MnZn₂SbO₆ in P1, No. 1 by r2SCAN+U => phonon entropy at 50 K 11 J/(mol K), phonon entropy at 100 K 45 J/(mol K), phonon entropy at 200 K 123 J/(mol K), phonon entropy at 298 K 192 J/(mol K), phonon entropy at 600 K 342 J/(mol K), phonon entropy at 1000 K 464 J/(mol K)
ZrMnTe₃ in P2₁/m, No. 11 by r2SCAN+rVV10 => phonon entropy at 50 K 28.0 J/(mol K), phonon entropy at 100 K 81.0 J/(mol K), phonon entropy at 200 K 155.5 J/(mol K), phonon entropy at 298 K 203.0 J/(mol K), phonon entropy at 600 K 289.0 J/(mol K), phonon entropy at 1000 K 352.5 J/(mol K)
iron digermanide (FeGe2) in I4/mcm, No. 140 by r2SCAN => phonon entropy at 50 K 6.3 J/(mol K), phonon entropy at 100 K 27.9 J/(mol K), phonon entropy at 200 K 67.2 J/(mol K), phonon entropy at 298 K 94.5 J/(mol K), phonon entropy at 600 K 144.9 J/(mol K), phonon entropy at 1000 K 182.7 J/(mol K)
Ga₂Sr₃Sb₄ in C2/c, No. 15 by r2SCAN+rVV10 => phonon entropy at 50 K 67.5 J/(mol K), phonon entropy at 100 K 169.2 J/(mol K), phonon entropy at 200 K 306.0 J/(mol K), phonon entropy at 298 K 392.4 J/(mol K), phonon entropy at 600 K 546.3 J/(mol K), phonon entropy at 1000 K 660.6 J/(mol K)